Ca16Zr9Ta7O41N7 (P1), gap: own, wavelength: 365, pitch: 164, height: 292 by Meep, on r2SCAN -> flat-lens zone efficiency at λ = 365 nm 37.7 %